{"compound": "Br₄Cu₂Zn", "space_group": "P-42m, no. 111", "method": "DFT-PBEsol", "average electron effective mass [m₀]": 0.23}
{"compound": "DyIrSi₃", "space_group": "I4mm, no. 107", "system": "hole-type charge carriers", "method": "hybrid DFT (HSE06)", "maximum S²σ/τ at 300 K [×10¹⁰ W/(m K² s)]": 0.19, "maximum S²σ/τ at 600 K [×10¹⁰ W/(m K² s)]": 0.63, "maximum S²σ/τ at 900 K [×10¹⁰ W/(m K² s)]": 0.91}
{"compound": "Sr2Ag4In3Ga", "space_group": "P-4m2", "method": "DFT (r2SCAN)", "N_4d(EF) of Sr in states/(eV·Sr atom)": 0.57, "N_4d(EF) of Ag in states/(eV·Ag atom)": 0.066, "N_5s(EF) of In in states/(eV·In atom)": 0.062, "N_5p(EF) of In in states/(eV·In atom)": 0.76, "N_4s(EF) of Ga in states/(eV·Ga atom)": 0.083, "N_4p(EF) of Ga in states/(eV·Ga atom)": 0.55}
{"compound": "MgN₂Zr", "space_group": "R-3m, no. 166", "method": "DFT (r2SCAN)", "relative change in cell parameter a (%) for a relative volume change of 1%": 0.30, "% change in c per 1% change in cell volume": 0.41}
{"compound": "kesterite Ag₂GeS₄Zn", "method": "DFT (r2SCAN)", "V/N [Å^3/atom]": 21.5}
{"compound": "Bi₂ClHoO₄", "space_group": "P4/mmm, no. 123", "method": "r2SCAN shifted to the HSE06 gap", "remark": "4f levels left out", "calculated blueshift of the absorption onset from the bandgap [eV]": 0.49, "E_onset (direct absorption, α = 10/μm) [eV]": 4.63, "linear absorption coefficient (direct transitions, 589 nm) [per μm]": 0.00, "ideal PCE at 0.5 μm absorber thickness (direct transitions only) [%]": 4.4}
{"compound": "TiSi4C5", "space_group": "P3m1", "method": "DFT-PBEsol", "lowest zone-centre optic mode frequency (negative when imaginary) [1/cm]": 90.11}
{"compound": "ordered CaS₀.₇₅Se₀.₂₅", "space_group": "P4/mmm, no. 123", "method": "DFT-PBEsol", "remark": "without LO-TO splitting", "highest optical phonon frequency at Γ [1/cm]": 279}
{"compound": "Sc₂Te₃", "space_group": "C2/m, no. 12", "method": "HSE06 with spin–orbit coupling", "undoped Seebeck coefficient along the best-conducting direction at 300 K [uV/K]": 28, "undoped Seebeck coefficient along the best-conducting direction at 600 K [uV/K]": 8, "undoped Seebeck coefficient along the best-conducting direction at 900 K [uV/K]": -3, "Seebeck coefficient S of the undoped material at 300 K along the axis of second-highest conductivity [uV/K]": 48, "Seebeck coefficient S of the undoped material at 600 K along the axis of second-highest conductivity [uV/K]": 11, "Seebeck coefficient S of the undoped material at 900 K along the axis of second-highest conductivity [uV/K]": 10}
{"compound": "GaMg₂N₄P", "space_group": "Pmn2₁, no. 31", "system": "Li on the Mg site", "method": "r2SCAN with HSE06 band edges", "remark": "further charges may be stable", "acceptor ionization energy (0/-1) [eV]": 1.00, "(0/-1) level's depth below the conduction band minimum [eV]": 3.05}
{"compound": "Au3Sb2F18", "space_group": "P21/c", "method": "r2SCAN+rVV10", "calculated smallest direct band-gap energy Eg,dir [eV]": 1.19, "calculated band gap including spin-orbit coupling [eV]": 1.02}
{"compound": "Ca3Mg3La4", "space_group": "P2/m", "method": "DFT (r2SCAN)", "remark": "doubtful: the cells may differ in a second way, such as a distortion that only some of them made, so their differences needn't come from the stated change", "V/N [Å^3/atom]": 34.3}
{"compound": "B-type O₃Y₂", "system": "+0.75% uniaxial strain parallel to [100]", "method": "HSE06+BSE", "binding energy Eb of the lowest-energy direct exciton [eV]": 0.610, "refractive index at 589 nm including excitonic effects": 2.075, "measured": "unstrained O3Y2 (B, C2/m): refractive index 1.97 (at 589 nm)"}
{"compound": "monolayer bismuth telluride/tantalum carbide (100)", "method": "r2SCAN+rVV10", "unrelaxed separation energy per unit area [J m-2]": 0.661, "vertical separation dz at the interface [Å]": 3.044, "contact work function [eV]": 3.643, "change in E_vac after adding the 2D layer [eV]": 0.514}
{"compound": "Ge₂Te₃", "space_group": "R-3, no. 148", "method": "r2SCAN+rVV10", "r2SCAN Boltzmann-transport lattice thermal conductivity κl along the best-conducting direction at 300 K [W/m-K]": 0.93}
{"compound": "ordered AgInTe₁.₅S₀.₅", "space_group": "C2, no. 5", "method": "r2SCAN+rVV10", "average Bader volume of Ag [Å³]": 24.6, "average Bader volume of In [Å³]": 23.2, "average Bader volume of Te [Å³]": 40.8, "average Bader volume of S [Å³]": 28.6}
{"compound": "BiIrTh", "system": "slab cut parallel to the (110) plane, ca. 7 Å thick, outermost thorium exchanged for yttrium", "method": "DFT (r2SCAN)", "work function φ [eV]": 3.71}
{"compound": "C₈H₁₀BaN₂O₇", "space_group": "C2/c, no. 15", "system": "(110) facet, H-terminated, with BaHO beneath, from the bulk band edges", "method": "r2SCAN+rVV10", "surface IP [eV]": 5.64}
{"compound": "ordered Ba₀.₂₅Sr₀.₇₅O", "space_group": "Cmmm, no. 65", "method": "DFT (r2SCAN)", "Ba RMS displacement per axis at 0 K [Å]": 0.036, "Sr RMS displacement per axis at 0 K [Å]": 0.040, "O RMS displacement per axis at 0 K [Å]": 0.065}
{"compound": "ordered CuIn₀.₅Al₀.₅Se₂", "space_group": "I-42m, no. 121", "system": "antisite In on the Cu sublattice", "method": "r2SCAN with HSE06 band edges", "remark": "further charges may be stable", "no. of unpaired e⁻ (charge +2)": 0.00, "no. of unpaired e⁻ (charge +1)": 1}
{"compound": "CuSnTiZn", "space_group": "Pmmm, no. 47", "method": "DFT (r2SCAN)", "density of states within about 0.2 eV of the Fermi energy [states/eV per atom]": 0.406, "mean Fermi speed [10⁵ m/s]": 4.977}
{"compound": "Bi₂NaS₆U", "space_group": "R3, no. 146", "method": "r2SCAN+rVV10", "number of electrons in occupied 6s states per Bi atom": 1.9, "bismuth 6s band centre (filled states only, valence band top at zero) [eV]": -9.94, "number of electrons in occupied 6p states per Bi atom": 2.1, "number of electrons in occupied 6d states per U atom": 2.6, "number of electrons in occupied 5f states per U atom": 2.8, "uranium 5f band centre (filled states only, valence band top at zero) [eV]": -0.82}
{"compound": "Cr2TeO6", "space_group": "P42/mnm", "system": "(211) surface", "method": "r2SCAN+U", "γ_surf [J m-2]": 1.53}
{"compound": "BaBi2O6", "space_group": "P-31m", "system": "interstitial O, in equilibrium with the phases into which the crystal would decompose", "method": "r2SCAN with HSE06 band edges", "formation energy in the +4 charge state with the Fermi level at the valence band maximum [eV]": -2.39, "formation energy in the +3 charge state with the Fermi level at the valence band maximum [eV]": -2.33, "formation energy in the +1 charge state with the Fermi level at the valence band maximum [eV]": -0.43, "formation energy in the 0 charge state with the Fermi level at the valence band maximum [eV]": 1.28, "formation energy in the -1 charge state with the Fermi level at the valence band maximum [eV]": 4.70, "formation energy in the -2 charge state with the Fermi level at the valence band maximum [eV]": 7.71}
{"compound": "Na₂CaP₂S₆·8H₂O", "space_group": "C2/c, no. 15", "system": "(11-1) facet, S-terminated, with NaPS beneath, from the bulk band edges", "method": "hybrid DFT (HSE06)", "surface IP [eV]": 6.56}
{"compound": "O₃PrV", "space_group": "P2₁/c, no. 14", "system": "(10-1) facet, terminated by 2 O, with O beneath, from the bulk band edges", "method": "r2SCAN+U", "remark": "4f levels left out", "conduction band minimum below the vacuum level [eV]": 2.62}
{"compound": "In₂Sn₃Sr₃", "space_group": "Cmcm, no. 63", "method": "DFT (r2SCAN)", "ε2^inter(3 eV)": 14, "ε2^inter(5 eV)": 4.6}
{"compound": "Ir₂NiO₆", "space_group": "P321, no. 150", "method": "r2SCAN+U", "Ni-projected spin moment magnitude from a calculation with spin-orbit coupling [μB]": 1.43, "Ir-projected spin moment magnitude from a calculation with spin-orbit coupling [μB]": 0.49, "total spin magnetization with SOC [μB per formula unit]": 1.01}
{"compound": "AlCoLa₃S₇", "space_group": "P6₃, no. 173", "method": "r2SCAN shifted to the HSE06 gap", "long-wavelength refractive index": 2.36, "high-frequency dielectric constant ε∞": 5.57, "optical constant n at 589 nm": 2.46, "zero-frequency electronic birefringence Δn(0)": 0.003, "optical birefringence at 589 nm": 0.008, "E_onset (direct absorption, α = 1/μm) [eV]": 2.63}
{"compound": "ordered Hg₀.₂₅Zn₀.₇₅Te", "space_group": "I-42m, no. 121", "method": "DFT-PBEsol", "density [g/cc]": 6.396, "average nearest-neighbour interatomic distance [Å]": 2.650, "lattice constant a [Å]": 6.179, "cell length c [Å]": 12.34, "average distance from the Hg site to its 4 nearest neighbors [Å]": 2.802}
{"compound": "AsGa", "system": "pair made of C on the As site and Cu on the Ga site", "method": "DFT (r2SCAN)", "complex binding energy (C_As′ + Cu_Ga× → (C_As-Cu_Ga)′, > 0 is attractive) [eV]": -0.38, "complex binding energy (C_As′ + Cu_Ga′ → (C_As-Cu_Ga)′′, > 0 is attractive) [eV]": -0.55, "complex binding energy (C_As′ + Cu_Ga′′ → (C_As-Cu_Ga)′′′, > 0 is attractive) [eV]": -0.82}
{"compound": "monolayer antimonene/Ta₂Se", "method": "r2SCAN+rVV10", "unrelaxed separation energy per unit area [J m-2]": 0.303, "vertical separation dz at the interface [Å]": 3.40, "contact work function [eV]": 3.77, "change in E_vac after adding the 2D layer [eV]": 0.217}